First-principles data

compound & space group & theory & remark & energy liberated on incorporation of O2 [eV per molecule] \\
\hline
HgAs2S4 & C2 & DFT (r2SCAN) & the crystal is unstable & 3.77 \\